Calculated properties

[HSE06+D3] molybdenum disulfide in P63/mmc, no. 194: formation energy = -0.97 eV/atom [lab value: formation enthalpy -65.8 kcal/mol (298 K)]
[LDA] Ca3V2O7 in I4/mmm, no. 139 (remark: doubtful: it includes the strain energy of another functional's geometry): formation energy = -3.20 eV/atom
[GGA-PBEsol] MgCu2SiSeTe3 in Cm, no. 8: formation energy = -0.30 eV/atom
[r²SCAN] HfNb2TaN4 in P3m1, no. 156: formation energy = -1.41 eV/atom
[r²SCAN] BaCo2Ge2 in I4/mmm, no. 139: formation energy = -0.33 eV/atom
[r²SCAN] KLi3SiO4 in I4/m, no. 87: formation energy = -2.49 eV/atom
[r2SCAN+rVV10] Fr3Sn2Br7 in I4/mmm, no. 139: formation energy = -1.44 eV/atom
[r²SCAN] LaNi4Ag in F-43m, no. 216: formation energy = -0.14 eV/atom
[revTPSS] PdAg in P-6m2, no. 187 (remark: doubtful: it includes the strain energy of another functional's geometry): formation energy = -0.04 eV/atom
[LDA] TiSnVS6 in P-31c, no. 163 (remark: doubtful: it includes the strain energy of another functional's geometry): formation energy = -0.98 eV/atom
[PET-MAD-S 1.6 (machine-learned potential)] Ca3MgC4N8 in R-3m, no. 166: formation energy = -0.99 eV/atom
[WC] Co3Ni7 in C2/m (remark: doubtful: it includes the strain energy of another functional's geometry): formation energy = 0.00 eV/atom
[LDA] Co5Al4Ge in P4/mmm, no. 123 (remark: doubtful): formation energy = -0.57 eV/atom
[r²SCAN] L21 Pd2TiSn: formation energy = -0.61 eV/atom
[r²SCAN] CaSn in Cmcm: formation energy = -0.74 eV/atom
[HSE] Hg3STe2 in P63mc, no. 186 (remark: doubtful: it includes the strain energy of another functional's geometry): formation energy = -0.21 eV/atom
[GGA-PBEsol] Hf2Ta2C2SbP in P-6m2, no. 187: formation energy = -0.84 eV/atom
[LDA] Ca5Mg4Al in P4/mmm, no. 123 (remark: doubtful: it includes the strain energy of another functional's geometry): formation energy = -0.11 eV/atom
[r²SCAN] Eu2VSbO7 in Ima2, no. 46: formation energy = -2.72 eV/atom
[optB88-vdW] MgPd2Zn in Fm-3m, no. 225: formation energy = -0.66 eV/atom
[GGA-PBEsol] AlCrNi2C in P4/mmm: formation energy = -0.20 eV/atom
[RPA@r2SCAN] Ti2CoNiSi4 in Pm, no. 6: formation energy = -0.46 eV/atom
[r²SCAN] La2MnZnC in P4/mmm: formation energy = -0.25 eV/atom
[r²SCAN] La3Ge5 in Cmcm, no. 63: formation energy = -0.81 eV/atom
[r²SCAN] Cu6Au in R-3m, no. 166: formation energy = 0.03 eV/atom
[r²SCAN] Ba6ZrS8 in Fm-3m, no. 225: formation energy = -2.30 eV/atom
[r2SCAN+rVV10] Y5Th2Sc2 in Cmcm, no. 63: formation energy = 0.08 eV/atom
[r2SCAN+U] VO(H2PO4)2 in P4/ncc, no. 130: formation energy = -1.97 eV/atom
[r2SCAN-L] W3Pt in Pm-3n, no. 223: formation energy = 0.07 eV/atom
[r2SCAN+rVV10] TlTa7Mo2N10 in Pmn21, no. 31: formation energy = -1.11 eV/atom
[GGA-PBEsol] YScS4 in P-1, no. 2: formation energy = -1.71 eV/atom
[r2SCAN+rVV10] KH2SeI in Pmma, no. 51: formation energy = -0.64 eV/atom